{"compound": "Zn5CrNi2O8", "space_group": "P4/mmm", "method": "hybrid DFT (HSE06)", "remark": "doubtful: it includes the strain energy of another functional's geometry", "enthalpy of formation [eV atom⁻¹]": -1.4}
{"compound": "YRhSi", "space_group": "P4/nmm", "method": "DFT (r2SCAN)", "R at λ = 450 nm [%]": 45, "R at λ = 550 nm [%]": 49, "R at λ = 633 nm [%]": 50, "R at λ = 650 nm [%]": 50}